Calculated properties

| Crystal | Space group | Method | Imaginary part of the film's refractive index at 248 nm | Refractive index n of the film at 248 nm |
|---|---|---|---|---|
| NiTe2O5 | Pnma, no. 62 | r2SCAN+U with the gap of HSE06, with independent particles | 0.58 | 2.69 |